Simulation summary

TaCo2As2 (P-3m1, #164)
functional: PET-OMat-S (machine-learned potential)
unit cell volume: 75.77 Å³
number of atoms in the cell: 5

BaMg2PAs (P4mm, #99)
functional: PET-OMAD-S (machine-learned potential)
unit-cell volume (Z = 1): 142.7 Å³

LaAgCdP2 (P3m1, #156)
functional: DFT-r2SCAN
unit cell volume: 112.7 Å³
number of formula units Z: 1

Pb5Mg2S5Se2 (R3m, #160)
functional: DFT-HSE06
volume of the conventional unit cell (hexagonal axes, Z = 3): 1041 Å³
volume per atom: 24.79 Å³

ordered AlAs0.5P0.5 (P-4m2, #115)
functional: DFT (LDA)
volume of the conventional unit cell (4 atoms): 84.68 Å³

CuInSn2SiN4 (P21/c, #14)
functional: r²SCAN+rVV10
unit cell volume: 547.2 Å³
number of atoms in the cell: 36

Tl3SrInTe3 (Fmm2)
functional: r²SCAN+rVV10
unit cell volume: 2106 Å³
number of formula units Z: 8
volume per atom: 32.90 Å³

InAlTe2 (P-6m2, #187)
functional: PET-OMat-S+D3(BJ) (machine-learned potential)
conventional cell volume: 260.8 Å³
number of formula units Z: 2
volume per atom: 32.59 Å³

Y2Ni6AlTl3 (C2/m)
functional: DFT-PBEsol
unit cell volume: 401.4 Å³
number of atoms in the cell: 24

Bi3InS6 (R3m)
functional: HSE06+D3
volume of the unit cell (hexagonal axes, Z = 3): 714.6 Å³

Pb2Bi2AsPO10 (P1, #1)
functional: MACE-MPA-0 (machine-learned potential)
unit cell volume: 265.7 Å³
number of formula units Z: 1

CoCu7In4 (P-3m1)
functional: AM05
cell volume V (Z = 1): 171.3 Å³

Ni6Zn2C (P4/mmm, #123)
functional: SevenNet-0 (machine-learned potential)
volume of the conventional unit cell: 99.22 Å³
number of formula units Z: 1

YScZr6Cu4 (I4mm, #107)
functional: MACE-MPA-0 (machine-learned potential)
unit cell volume: 484.1 Å³
number of atoms in the cell: 24

BeNa2F4 (I-42m, #121)
functional: DFT-r2SCAN
remark: doubtful
conventional cell volume: 167.7 Å³
number of formula units Z: 2
volume per atom: 11.98 Å³

CuScSeS (P3m1, #156)
functional: DFT-r2SCAN
cell volume V (4 atoms): 78.84 Å³